Simulation summary

Cr1 O4 V1 in Imma, orthorhombic; r2SCAN+U; energy above hull (E_hull): 41 meV per atom; mass per unit volume: 4.57 g/cc
Co2 Fe1 Pd2 in P-1, triclinic; PBEsol; cell volume per atom: 12 Å^3/atom
F6 Sr1 Ti1 in Fm-3m, cubic; r2SCAN; frequency of the lowest Γ-point optical mode (negative values denote imaginary frequencies): -31.42 1/cm
Bi3 Sn1 Ti12 in Pmmm, orthorhombic; r2SCAN; total spin mag. moment incl. SO coupling: 10.59 μB per formula unit
Cl2 Ni5 O12 Se4 in P-1, triclinic; r2SCAN+U; conduction-band density-of-states effective mass: 5.8 mₑ; effective density of states at the conduction band edge at 300 K: 3.5e+20 per cm³; spacing of the two lowest conduction bands in the spin channel of the CBM: 0.00 eV; separation between Ec↑ and Ec↓: 0.42 eV; effective mass of holes: 23 mₑ; density-of-states mass md* for holes: 8.4 mₑ
Ac1 Cs1 Hg1 S3 in P2_1/m, monoclinic; r2SCAN+rVV10; mean Bader atomic volume of cesium: 38.2 Å3; mean Bader atomic volume of mercury: 23.6 Å3; mean Bader atomic volume of actinium: 25.0 Å3; mean Bader atomic volume of sulfur: 34.7 Å3
C9H16BNS in Cc; r2SCAN+rVV10; cell volume per atom: 9 Å^3/atom
Zn8Se7S in F-43m, Se vacancy, site 4a at 0 0 0, in the growth that favours it most; r2SCAN with HSE06 band edges (remark: further charges may be stable); formation energy at the VBM for charge state +2: -0.62 eV; formation energy at the VBM for charge state 0: 2.16 eV